Simulation summary

compound; symmetry; method; gravimetric heat capacity (T = 300 K) [J/(g K)]
monoclinic Gd5 O12 Ru2; C2/m, No. 12; r²SCAN; 0.323
PbTi3O7; P21/m; r²SCAN; 0.464
Bi4Ge3O12; I-43d; r²SCAN; 0.298
15R-SiC; R3m; r²SCAN; 0.671
3R-MoSeS; R3m, No. 160; r2SCAN+rVV10; 0.318
rhombohedral Ca1 F6 Rh1; R-3, No. 148; r²SCAN; 0.658
1T-SnS2; -; r2SCAN+rVV10; 0.373
orthorhombic Mn3V2O8; -; r2SCAN+U; 0.633
orthorhombic CuNb2O6; -; r²SCAN; 0.494
triclinic P4 Ru1 Si4; P1, No. 1; r²SCAN; 0.537